Calculated properties

At the r2SCAN level, Sc2Re3Al in P63/mmc shows a CIELAB lightness L* of 81, a CIE 1976 a* coordinate of -2, a CIELAB b* of 2 and a CIELAB chroma C* of 3.
At the r2SCAN level, trigonal Zr3TiAs2P2 in No. 156 shows a CIELAB lightness L* of 75, a CIE 1976 a* coordinate of 0.00, a CIELAB b* of 4 and a CIELAB chroma C* of 4.
At the r2SCAN level, monoclinic Ir2GeSi in No. 11 shows a CIELAB lightness L* of 69, a CIE 1976 a* coordinate of -2, a CIELAB b* of -4 and a CIELAB chroma C* of 4.
At the r2SCAN level, cubic FeCoRuAl in No. 216 shows a CIELAB lightness L* of 82, a CIE 1976 a* coordinate of -4, a CIELAB b* of 2 and a CIELAB chroma C* of 5.
According to r2SCAN+rVV10, trigonal NaTlAu2Te2 in No. 164 has a CIELAB lightness L* of 68, a CIE 1976 a* coordinate of -4, a CIELAB b* of -5 and a CIELAB chroma C* of 6.
According to r2SCAN+rVV10, monoclinic In5Ga2Bi5 in No. 12 has a CIELAB lightness L* of 89, a CIE 1976 a* coordinate of 1, a CIELAB b* of 3 and a CIELAB chroma C* of 3.
According to r2SCAN, orthorhombic Ag4TeS in No. 74 has a CIELAB lightness L* of 60, a CIE 1976 a* coordinate of 5, a CIELAB b* of 2 and a CIELAB chroma C* of 6.
According to r2SCAN, C40 NbSi2 has a CIELAB lightness L* of 77, a CIE 1976 a* coordinate of -3, a CIELAB b* of -1 and a CIELAB chroma C* of 3.